Simulation summary

Q: What does r²SCAN give for Cs6AuO2I (No. 187)?
A: The volume of the unit cell is 396.3 Å³ and the number of formula units Z is 1.

Q: What does r2SCAN+rVV10 give for cubic germanium monosulfide (No. 225)?
A: The volume of the unit cell is 155.2 Å³ and the number of formula units Z is 4.